Calculated properties

[r2SCAN shifted to the HSE06 gap] monoclinic HfMo₂O₈ in C2/c: long-wavelength index of refraction = 2.18, electronic part of the relative permittivity (εel) = 4.73, index of refraction at 589 nm = 2.24, long-wavelength refractive-index anisotropy = 0.155, birefringence Δn at 589 nm = 0.173, Abbe number Vd = 25
[r2SCAN+U shifted to the HSE06 gap] NaFe₃O₅ in Pnnm: long-wavelength index of refraction = 2.18, electronic part of the relative permittivity (εel) = 4.76, index of refraction at 589 nm = 2.31, long-wavelength refractive-index anisotropy = 0.113, birefringence Δn at 589 nm = 0.146, absorption threshold for vertical transitions at α = 1 μm⁻¹ = 2.86 eV
[r2SCAN+rVV10 shifted to the HSE06 gap] C₁₃H₈Co₂MoO₇ in P1̄: long-wavelength index of refraction = 2.16, electronic part of the relative permittivity (εel) = 4.65, index of refraction at 589 nm = 2.39, long-wavelength refractive-index anisotropy = 0.065, birefringence Δn at 589 nm = 0.149, absorption threshold for vertical transitions at α = 1 μm⁻¹ = 2.48 eV
[r2SCAN shifted to the HSE06 gap with spin–orbit coupling] RbTlCu₂Cl₄ in I222: long-wavelength index of refraction = 1.89, electronic part of the relative permittivity (εel) = 3.59, index of refraction at 589 nm = 1.95, long-wavelength refractive-index anisotropy = 0.018, birefringence Δn at 589 nm = 0.020, Abbe number Vd = 21
[r2SCAN+rVV10 shifted to the HSE06 gap] C₁₂H₁₂BiBr₃N₂ in P1̄: long-wavelength index of refraction = 1.90, electronic part of the relative permittivity (εel) = 3.62, index of refraction at 589 nm = 1.97, long-wavelength refractive-index anisotropy = 0.206, birefringence Δn at 589 nm = 0.225, Abbe number Vd = 19
[r2SCAN shifted to the HSE06 gap] CaPbGa₄O₈ in Imm2: long-wavelength index of refraction = 1.90, electronic part of the relative permittivity (εel) = 3.62, index of refraction at 589 nm = 1.95, long-wavelength refractive-index anisotropy = 0.026, birefringence Δn at 589 nm = 0.030, Abbe number Vd = 28
[r2SCAN+rVV10 shifted to the HSE06 gap] NpCl₃ in P6₃/m: long-wavelength index of refraction = 1.92, electronic part of the relative permittivity (εel) = 3.69, index of refraction at 589 nm = 1.96, long-wavelength refractive-index anisotropy = 0.045, birefringence Δn at 589 nm = 0.049, Abbe number Vd = 36
[r2SCAN shifted to the HSE06 gap] SrAl₂B₂₈ in P1: long-wavelength index of refraction = 2.97, electronic part of the relative permittivity (εel) = 8.83, index of refraction at 589 nm = 3.17, long-wavelength refractive-index anisotropy = 0.079, birefringence Δn at 589 nm = 0.066, absorption threshold for vertical transitions at α = 1 μm⁻¹ = 1.81 eV
[r2SCAN+rVV10 shifted to the HSE06 gap] Cs2PaCl6 in P-3m1: long-wavelength index of refraction = 1.69, electronic part of the relative permittivity (εel) = 2.86, index of refraction at 589 nm = 1.71, long-wavelength refractive-index anisotropy = 0.016, birefringence Δn at 589 nm = 0.018, Abbe number Vd = 49
[r2SCAN shifted to the HSE06 gap] Rb₂SrPuO₄ in P2/m: long-wavelength index of refraction = 1.83, electronic part of the relative permittivity (εel) = 3.34, index of refraction at 589 nm = 1.86, long-wavelength refractive-index anisotropy = 0.126, birefringence Δn at 589 nm = 0.141, Abbe number Vd = 34
[r2SCAN+rVV10 shifted to the HSE06 gap] Ba₃LaInS₆ in R3̄c: long-wavelength index of refraction = 2.33, electronic part of the relative permittivity (εel) = 5.45, index of refraction at 589 nm = 2.46, long-wavelength refractive-index anisotropy = 0.067, birefringence Δn at 589 nm = 0.081, Abbe number Vd = 14
[r2SCAN+U shifted to the HSE06 gap] Sr3MnTiO7 in I4mm: long-wavelength index of refraction = 2.24, electronic part of the relative permittivity (εel) = 5.00, index of refraction at 589 nm = 2.41, long-wavelength refractive-index anisotropy = 0.015, birefringence Δn at 589 nm = 0.113, absorption threshold for vertical transitions at α = 1 μm⁻¹ = 2.35 eV
[r2SCAN shifted to the HSE06 gap] CuPO₃F in P1̄: long-wavelength index of refraction = 1.60, electronic part of the relative permittivity (εel) = 2.56, index of refraction at 589 nm = 1.62, long-wavelength refractive-index anisotropy = 0.122, birefringence Δn at 589 nm = 0.142, Abbe number Vd = 31
[r2SCAN+rVV10 shifted to the HSE06 gap] FrGaS2 in C2/c: long-wavelength index of refraction = 2.01, electronic part of the relative permittivity (εel) = 4.04, index of refraction at 589 nm = 2.07, long-wavelength refractive-index anisotropy = 0.107, birefringence Δn at 589 nm = 0.117, Abbe number Vd = 24
[r2SCAN+rVV10 shifted to the HSE06 gap] C₁₂H₁₂ErNaO₁₂ in C222₁: long-wavelength index of refraction = 1.68, electronic part of the relative permittivity (εel) = 2.83, index of refraction at 589 nm = 1.72, long-wavelength refractive-index anisotropy = 0.205, birefringence Δn at 589 nm = 0.243, Abbe number Vd = 26
[r2SCAN shifted to the HSE06 gap] Cs₂Ag(CO₃)₂ in C2/m: long-wavelength index of refraction = 2.44, electronic part of the relative permittivity (εel) = 5.97, long-wavelength refractive-index anisotropy = 1.889, birefringence Δn at 589 nm = 0.657, absorption threshold for vertical transitions at α = 1 μm⁻¹ = 1.82 eV, calculated absorption threshold measured from the band-gap energy = 0.00 eV
[r2SCAN+rVV10 shifted to the HSE06 gap] cubic Rb₃Bi: long-wavelength index of refraction = 2.77, electronic part of the relative permittivity (εel) = 7.69, index of refraction at 589 nm = 3.52, absorption threshold for vertical transitions at α = 1 μm⁻¹ = 0.82 eV, calculated absorption threshold measured from the band-gap energy = 0.18 eV, absorption threshold for vertical transitions at α = 10 μm⁻¹ = 1.87 eV
[r2SCAN+U shifted to the HSE06 gap] MnCrWO₆ in P1̄: long-wavelength index of refraction = 2.46, electronic part of the relative permittivity (εel) = 6.06, index of refraction at 589 nm = 2.73, long-wavelength refractive-index anisotropy = 0.262, birefringence Δn at 589 nm = 0.489, absorption threshold for vertical transitions at α = 1 μm⁻¹ = 2.38 eV
[r2SCAN+U+rVV10 shifted to the HSE06 gap] ordered Hf₀.₅Ti₀.₅I₃ in C2/m: long-wavelength index of refraction = 2.35, electronic part of the relative permittivity (εel) = 5.54, long-wavelength refractive-index anisotropy = 0.345, birefringence Δn at 589 nm = 0.366, absorption threshold for vertical transitions at α = 1 μm⁻¹ = 1.84 eV
[r2SCAN+rVV10 shifted to the HSE06 gap] C21H14N2O3 in P21: long-wavelength index of refraction = 1.86, electronic part of the relative permittivity (εel) = 3.45, index of refraction at 589 nm = 1.94, long-wavelength refractive-index anisotropy = 0.249, birefringence Δn at 589 nm = 0.292, Abbe number Vd = 12
[r2SCAN shifted to the HSE06 gap] CuFeSe₂ in P4̄2m: long-wavelength index of refraction = 3.25, electronic part of the relative permittivity (εel) = 10.6, index of refraction at 589 nm = 4.92, long-wavelength refractive-index anisotropy = 0.131, birefringence Δn at 589 nm = 0.399, absorption threshold for vertical transitions at α = 1 μm⁻¹ = 1.66 eV
[r2SCAN+rVV10 shifted to the HSE06 gap] C₉H₈OS in P2₁2₁2₁: long-wavelength index of refraction = 1.82, electronic part of the relative permittivity (εel) = 3.31, index of refraction at 589 nm = 1.88, long-wavelength refractive-index anisotropy = 0.419, birefringence Δn at 589 nm = 0.497, Abbe number Vd = 17
[r2SCAN+rVV10 shifted to the HSE06 gap] SrPu₂S₄ in Cmcm: long-wavelength index of refraction = 2.54, electronic part of the relative permittivity (εel) = 6.47, index of refraction at 589 nm = 2.34, long-wavelength refractive-index anisotropy = 0.352, birefringence Δn at 589 nm = 0.620, absorption threshold for vertical transitions at α = 1 μm⁻¹ = 1.75 eV
[r2SCAN+rVV10 shifted to the HSE06 gap] CsYMgSe₃ in P2₁/m: long-wavelength index of refraction = 2.14, electronic part of the relative permittivity (εel) = 4.58, index of refraction at 589 nm = 2.25, long-wavelength refractive-index anisotropy = 0.084, birefringence Δn at 589 nm = 0.109, Abbe number Vd = 14
[r2SCAN+rVV10 shifted to the HSE06 gap] KPuSn2Br8 in P2/m: long-wavelength index of refraction = 1.95, electronic part of the relative permittivity (εel) = 3.80, index of refraction at 589 nm = 2.01, long-wavelength refractive-index anisotropy = 0.038, birefringence Δn at 589 nm = 0.047, Abbe number Vd = 20
[r2SCAN shifted to the HSE06 gap] Tl₂Ag₂US₄ in C2/m: long-wavelength index of refraction = 2.64, electronic part of the relative permittivity (εel) = 6.96, index of refraction at 589 nm = 2.90, long-wavelength refractive-index anisotropy = 0.129, birefringence Δn at 589 nm = 0.212, absorption threshold for vertical transitions at α = 1 μm⁻¹ = 2.15 eV
[r2SCAN shifted to the HSE06 gap] BaAgCrSe₃ in P2₁/m: long-wavelength index of refraction = 2.91, electronic part of the relative permittivity (εel) = 8.47, index of refraction at 589 nm = 3.65, long-wavelength refractive-index anisotropy = 0.195, birefringence Δn at 589 nm = 0.495, absorption threshold for vertical transitions at α = 1 μm⁻¹ = 1.43 eV
[r2SCAN shifted to the HSE06 gap] NaCuSe2 in Pnnm: long-wavelength index of refraction = 3.32, electronic part of the relative permittivity (εel) = 11.0, long-wavelength refractive-index anisotropy = 1.678, birefringence Δn at 589 nm = 0.494, absorption threshold for vertical transitions at α = 1 μm⁻¹ = 1.48 eV, calculated absorption threshold measured from the band-gap energy = 0.55 eV
[r2SCAN shifted to the HSE06 gap] Sr₆Al₇O₁₆F in I4̄2d: long-wavelength index of refraction = 1.60, electronic part of the relative permittivity (εel) = 2.56, index of refraction at 589 nm = 1.62, long-wavelength refractive-index anisotropy = 0.001, birefringence Δn at 589 nm = 0.001, Abbe number Vd = 57
[r2SCAN+rVV10 shifted to the HSE06 gap] C₂₁H₁₇AsO in P2₁: long-wavelength index of refraction = 1.92, electronic part of the relative permittivity (εel) = 3.70, index of refraction at 589 nm = 2.04, long-wavelength refractive-index anisotropy = 0.409, birefringence Δn at 589 nm = 0.592, Abbe number Vd = 7.9
[r2SCAN shifted to the HSE06 gap] CdSO₃ in P2₁/c: long-wavelength index of refraction = 1.81, electronic part of the relative permittivity (εel) = 3.26, index of refraction at 589 nm = 1.83, long-wavelength refractive-index anisotropy = 0.052, birefringence Δn at 589 nm = 0.051, Abbe number Vd = 41
[r2SCAN shifted to the HSE06 gap] FrAsP2O8 in P-3: long-wavelength index of refraction = 1.65, electronic part of the relative permittivity (εel) = 2.74, index of refraction at 589 nm = 1.67, long-wavelength refractive-index anisotropy = 0.037, birefringence Δn at 589 nm = 0.042, Abbe number Vd = 56